PET-OMat-S (machine-learned potential) predicts that Fe₄ZnGaN₂ (P6̄m2) (remark: doubtful: it relaxed to a cell whose proportions differ from the given one's by over 8%) has a unit cell volume (Z = 1) of 86.06 Å³.
r²SCAN gives Nb₂Rh₂GaSb (I4̄2d) a unit-cell volume (Z = 4) of 445.9 Å³ and a volume per atom of 18.58 Å³.
r2SCAN+rVV10 predicts that C₁₆H₁₅FO₄ (P1̄) has a unit cell volume (Z = 2) of 636.5 Å³ and a volume per atom of 8.840 Å³.
r²SCAN predicts that Ag₄Al₇ (Cm) has a unit cell volume of 362.1 Å³ and a number of formula units Z of 2.
GGA-PBEsol gives antiperovskite K₃AuO a unit cell volume of 141.0 Å³ and a number of atoms in the cell of 5.
r2SCAN+D3(BJ) gives ZrMoS₂Te₂ (P3m1) a unit-cell volume of 142.6 Å³, a number of formula units Z of 1 and a volume per atom of 23.77 Å³.
MACE-MPA-0 (machine-learned potential) gives V₈Al (I4/mmm) a unit-cell volume (Z = 2) of 243.7 Å³.
r²SCAN gives Mo2Mn2C (Fd-3m) a unit cell volume (Z = 24) of 1508 Å³.
HSE predicts that Sn₃Ge₄Si₃ (Imm2) has a unit cell volume (20 atoms) of 506.9 Å³ and a volume per atom of 25.35 Å³.
r²SCAN predicts that K₃MgCd₂F₉ (P3̄m1) has a unit cell volume of 229.6 Å³ and a number of atoms in the cell of 15.
GGA-PBEsol predicts that B32 LiGa (remark: doubtful) has a volume of the conventional unit cell of 233.0 Å³, a number of formula units Z of 8 and a volume per atom of 14.56 Å³.
r²SCAN gives Cs₂CeF₆ (P3̄m1) a cell volume V of 186.9 Å³ and a number of atoms in the cell of 9.